r2SCAN+rVV10 gives ordered SnSe0.5S0.5 [Pmn21] (at a temperature of 300 K) a phonon frequency at 50% of cumulative κ_lat (grain size 100 nm) of 48 cm⁻¹ and a phonon frequency at 90% of cumulative κ_lat (grain size 100 nm) of 158 cm⁻¹.
r²SCAN predicts that Ca2Pt4CuGe3 [P-4m2] has a lightness (L*) of 79, a colour parameter a* of 0.00, a b* coordinate in CIELAB colour space of 10 and a chroma (C*_ab) of 10.
r2SCAN+rVV10 gives a film of CrB-type NiB (010) on InSe (0001) [P63/mmc] a d_min (film–substrate) of 2.59 Å and an interface dipole Δ of 0.583 eV.
r2SCAN+U+rVV10 shifted to the HSE06 gap predicts that CsTiVBr6 [C2] has a computed energy difference ΔE (absorption onset minus band gap) of 0.02 eV, a photon energy at which the direct absorption coefficient reaches 10 μm⁻¹ of 4.10 eV, an α_direct at λ = 589 nm of 0.00 per μm and an ideal solar cell efficiency for a 0.5 μm thick absorber with direct absorption only of 8.3 %.
r²SCAN gives CaCuF6 [R-3] (remark: doubtful: it includes the strain energy of another functional's geometry) a formation enthalpy of -2.30 eV/atom.
r2SCAN with HSE06 band edges gives vanadium replacing calcium in distorted antiperovskite Ca3AsN (Wyckoff site 4c, atomic coordinates 0.01, 0.25, 0.04) a transition level ε(2+/3+) measured down from the CBM of 1.60 eV, a transition level ε(+/2+) measured from the VBM of 0.89 eV, a transition level ε(+/2+) measured down from the CBM of 0.81 eV, a transition level ε(0/+) measured from the VBM of 1.31 eV and a transition level ε(0/+) measured down from the CBM of 0.39 eV.
r²SCAN predicts that ZrGe2O6 [C2/c] has a B_0 of 86 GPa.
r²SCAN gives a self-trapped hole in LiCuCO3 [P21/c] a polaron binding energy of 0.42 eV, a height of the level above the top of the valence band of 0.95 eV and a lattice distortion energy of 0.53 eV.
HSE06+BSE gives ZnZrF6 [P-31c] a lowest direct exciton binding energy of 2.116 eV, a lowest dipole-allowed exciton energy of 6.233 eV and a refractive index at λ = 589 nm from the Bethe–Salpeter equation of 1.584.
r2SCAN+U predicts that Bi3FeO6 [Cmc21] has an electron effective mass for density of states calculations of 1.6 m_0, a 300 K effective density of conduction-band states N_C of 5.3e+19 cm⁻³, a separation between the lowest conduction band and the next one of the same spin of 0.34 eV, an effective mass (holes) of 1.9 m_0, a hole density-of-states effective mass of 1.8 m_0 and a valence band effective density of states N_v at 300 K of 6e+19 cm⁻³.
r2SCAN+D3(BJ) gives α-bismuth telluride (uniaxial strain ε = -1.2% along [1-100]) a lowest zone-centre optic mode frequency (negative when imaginary) of 38.55 cm⁻¹.
r2SCAN+rVV10 with HSE06 band edges predicts that S_i in orpiment (arsenic trisulfide) [P21/c] has a transition level ε(0/2+) measured from the VBM of 0.56 eV, a transition level ε(0/2+) measured down from the CBM of 2.16 eV, a transition level ε(2−/0) measured from the VBM of 2.04 eV and a transition level ε(2−/0) measured down from the CBM of 0.68 eV.
r²SCAN predicts that TiNi5Al4 [P4/mmm] has a modulus of rigidity of 63.7 GPa, a modulus of elasticity of 170 GPa, a transverse contraction ratio of 0.34, a ρ of 6.19 g/cm3, a bulk modulus B of 175 GPa and a Ranganathan–Ostoja-Starzewski anisotropy index of 3.6.
r²SCAN gives the (211) surface of chalcopyrite Ga2AsP [I-42d] a γ_surf of 0.94 J/m^2.
r2SCAN with HSE06 band edges predicts that V_Cl in Hg2P3Cl [C2/c] has a transition level ε(−/+) measured from the VBM of 1.14 eV and a transition level ε(−/+) measured down from the CBM of 0.60 eV.
r2SCAN + spin-orbit coupling gives ScAl2B28 [P1] a SOC-induced valence-band spin splitting of 0.00 meV and a spin splitting of the conduction band of 0.00 meV.
SevenNet-l3i5 (machine-learned potential) predicts that Hg2OTe [I-42d] (remark: doubtful: it relaxed to a cell whose proportions differ from the given one's by over 8%; without LO-TO splitting) has a maximum zone-center phonon frequency (no LO-TO splitting) of 353 cm⁻¹.
r2SCAN with HSE06 band edges predicts that interstitial Cu in CuSi2P3 [Cc] (in the growth that favours it most) has an energy of defect formation with the Fermi level at the gap centre of 1.46 eV.
r2SCAN+rVV10 predicts that a film of tetragonal Nb3Si2 (100) on defect chalcopyrite ZnAl2Se4 (001) (remark: this method failed a lab check: work of separation) has a work of separation W_sep of 1.76 J/m^2.
r²SCAN gives ZrNb4 [C2/m] a net spin moment of 0.00 μB per atom.
r²SCAN gives ZrNb2C2 [Immm] a Drude plasma energy ħΩ_p of 4.06 eV, a root-mean-square Fermi velocity of 5.56 ×10⁵ m/s, an electrical resistivity times electron MFP of 17.4 ×10⁻¹⁶ Ω m², a lowest plasma frequency ω_p of 2.50 eV, a plasma frequency along the direction where it is highest of 4.85 eV and a resistivity–mean free path product along the best axis of 13.6 ×10⁻¹⁶ Ω m².
r2SCAN+rVV10 predicts that Rb3Ce2ScSe6 [C2/m] has an electron m* at 16° relative to [101] of 1.0 m_0, an electron effective mass along [010] of 1.0 m_0 and an electron m* at 9° relative to [10−1] of 1.2 m_0.
GGA-PBEsol predicts that La3ZnIn2 [P4/mmm] (under biaxial strain of +2.25% in the (001) plane) has a lowest zone-centre optic mode frequency (negative when imaginary) of 60.47 cm⁻¹.
r2SCAN+rVV10 predicts that CsTiSeS2 [P-1] has an electron effective mass for density of states calculations of 4.1 m_0, a 300 K effective density of conduction-band states N_C of 2.1e+20 cm⁻³, an energy separation to the next conduction band of 0.14 eV, an effective mass (holes) of 1.6 m_0, a hole density-of-states effective mass of 3.4 m_0 and a valence band effective density of states N_v at 300 K of 1.6e+20 cm⁻³.